Computed values

1. LiTh3AsO5 [P4/nmm]: DFT-r2SCAN unit cell volume 316.8 Å³, number of formula units Z 2
2. Sr4BaTe5 [I4/mmm]: r²SCAN+rVV10 unit cell volume (20 atoms) 767.1 Å³
3. RuSi2 [Fm-3m]: DFT-PBE unit cell volume 184.0 Å³, number of formula units Z 4
4. Fe3InAl2 [P4/mmm]: DFT-PBEsol unit cell volume (6 atoms) 78.20 Å³, volume per atom 13.03 Å³
5. Mo3Ni3SiP2 [P-62m]: DFT-r2SCAN unit cell volume (Z = 1) 110.2 Å³
6. AgCu [Pm-3m]: DFT-HSE06 unit cell volume (2 atoms) 29.91 Å³, volume per atom 14.96 Å³
7. AuGaSeTe [R3m]: r²SCAN+D3(BJ) unit cell volume (hexagonal axes, 12 atoms) 303.9 Å³
8. KTaI3Cl3 [R3m]: r²SCAN+rVV10 unit cell volume (hexagonal axes, 24 atoms) 933.8 Å³, volume per atom 38.91 Å³
9. NbW [Cmme]: MACE-MPA-0 (machine-learned potential) unit cell volume 136.7 Å³, number of atoms in the cell 8
10. Sr2PtAu [P4/mmm]: SCAN unit cell volume (Z = 1) 102.9 Å³
11. V2NbN3 [P-6]: DFT-r2SCAN unit cell volume 60.52 Å³, number of atoms in the cell 6, volume per atom 10.09 Å³
12. In2Sc3N5 [C2/m]: DFT-r2SCAN unit cell volume 237.8 Å³, number of formula units Z 2, volume per atom 11.89 Å³
13. SrCdRuO4 [I4mm]: MACE-MPA-0 (machine-learned potential) unit cell volume (Z = 2) 190.2 Å³
14. NiAs-type ScTe [P63/mmc]: DFT-PBEsol unit cell volume (4 atoms) 98.45 Å³, volume per atom 24.61 Å³
15. Li4Pa3ZrSe8 [R-3m]: DFT-r2SCAN unit cell volume (hexagonal axes, 48 atoms) 1093 Å³, volume per atom 22.78 Å³
16. AlB2-type UB2: revPBE+D3 unit cell volume (Z = 1) 31.65 Å³